Li2HfPd2 [I4/mmm] was studied in DFT (r2SCAN), where its plasma frequency equals 4.79 eV, its rms Fermi velocity equals 5.66 ×10⁵ m/s, its resistivity times mean free path equals 13.0 ×10⁻¹⁶ Ω m², its lowest plasma frequency equals 4.30 eV, its highest plasma frequency equals 5.02 eV and its resistivity times mean free path along best axis equals 12.7 ×10⁻¹⁶ Ω m².
YbCdPb [No. 189] was studied in DFT (r2SCAN), where its plasma frequency equals 1.76 eV, its rms Fermi velocity equals 3.07 ×10⁵ m/s, its resistivity times mean free path equals 53.3 ×10⁻¹⁶ Ω m², its lowest plasma frequency equals 1.68 eV, its highest plasma frequency equals 1.91 eV and its resistivity times mean free path along best axis equals 50.8 ×10⁻¹⁶ Ω m².
Y<sub>5</sub>Rh<sub>2</sub>Te [No. 140] was studied in DFT (r2SCAN), where its plasma frequency equals 1.94 eV, its rms Fermi velocity equals 1.98 ×10⁵ m/s, its resistivity times mean free path equals 29.1 ×10⁻¹⁶ Ω m², its lowest plasma frequency equals 1.80 eV, its highest plasma frequency equals 2.21 eV and its resistivity times mean free path along best axis equals 23.4 ×10⁻¹⁶ Ω m².
Within DFT (r2SCAN), Y<sub>2</sub>Pt<sub>7</sub>Al<sub>12</sub> [No. 174] is found to have a plasma frequency of 3.43 eV, a rms Fermi velocity of 6.21 ×10⁵ m/s, a resistivity times mean free path of 27.1 ×10⁻¹⁶ Ω m², a lowest plasma frequency of 2.04 eV, a highest plasma frequency of 5.20 eV and a resistivity times mean free path along best axis of 12.4 ×10⁻¹⁶ Ω m².
Y<sub>2</sub>Zn<sub>3</sub> [No. 71] was studied in DFT (r2SCAN), where its plasma frequency equals 4.10 eV, its rms Fermi velocity equals 4.20 ×10⁵ m/s, its resistivity times mean free path equals 13.3 ×10⁻¹⁶ Ω m², its lowest plasma frequency equals 2.94 eV, its highest plasma frequency equals 5.15 eV and its resistivity times mean free path along best axis equals 8.24 ×10⁻¹⁶ Ω m².
Within DFT (r2SCAN), Li<sub>2</sub>CrHfS<sub>4</sub> [No. 10] is found to have a plasma frequency of 1.36 eV, a rms Fermi velocity of 2.11 ×10⁵ m/s, a resistivity times mean free path of 68.2 ×10⁻¹⁶ Ω m², a lowest plasma frequency of 0.86 eV, a highest plasma frequency of 1.85 eV and a resistivity times mean free path along best axis of 49.2 ×10⁻¹⁶ Ω m².
ScZnAlSn [No. 47] was studied in DFT (r2SCAN), where its plasma frequency equals 5.97 eV, its rms Fermi velocity equals 8.08 ×10⁵ m/s, its resistivity times mean free path equals 12.3 ×10⁻¹⁶ Ω m², its lowest plasma frequency equals 5.74 eV, its highest plasma frequency equals 6.21 eV and its resistivity times mean free path along best axis equals 10.8 ×10⁻¹⁶ Ω m².
Within DFT (r2SCAN), Zr3Rh2PtAl3 [P-62m] is found to have a plasma frequency of 3.58 eV, a rms Fermi velocity of 4.25 ×10⁵ m/s, a resistivity times mean free path of 18.0 ×10⁻¹⁶ Ω m², a lowest plasma frequency of 2.13 eV, a highest plasma frequency of 5.41 eV and a resistivity times mean free path along best axis of 8.46 ×10⁻¹⁶ Ω m².
SrPd<sub>2</sub>GaAl [No. 129] was studied in DFT (r2SCAN), where its plasma frequency equals 5.02 eV, its rms Fermi velocity equals 6.55 ×10⁵ m/s, its resistivity times mean free path equals 13.5 ×10⁻¹⁶ Ω m², its lowest plasma frequency equals 3.12 eV, its highest plasma frequency equals 5.74 eV and its resistivity times mean free path along best axis equals 10.2 ×10⁻¹⁶ Ω m².
MnCoAlB<sub>2</sub> [No. 38] was studied in DFT (r2SCAN), where its plasma frequency equals 3.02 eV, its rms Fermi velocity equals 2.61 ×10⁵ m/s, its resistivity times mean free path equals 14.7 ×10⁻¹⁶ Ω m², its lowest plasma frequency equals 2.39 eV, its highest plasma frequency equals 3.86 eV and its resistivity times mean free path along best axis equals 9.49 ×10⁻¹⁶ Ω m².
Sc<sub>2</sub>SbTe [No. 123] was studied in r2SCAN+rVV10, where its plasma frequency equals 4.13 eV, its rms Fermi velocity equals 5.97 ×10⁵ m/s, its resistivity times mean free path equals 17.6 ×10⁻¹⁶ Ω m², its lowest plasma frequency equals 4.07 eV, its highest plasma frequency equals 4.25 eV and its resistivity times mean free path along best axis equals 17.3 ×10⁻¹⁶ Ω m².
Within r2SCAN+rVV10, Ba<sub>2</sub>MgAu<sub>4</sub>Sb<sub>3</sub> [No. 115] is found to have a plasma frequency of 3.40 eV, a rms Fermi velocity of 5.74 ×10⁵ m/s, a resistivity times mean free path of 27.1 ×10⁻¹⁶ Ω m², a lowest plasma frequency of 2.70 eV, a highest plasma frequency of 3.69 eV and a resistivity times mean free path along best axis of 22.1 ×10⁻¹⁶ Ω m².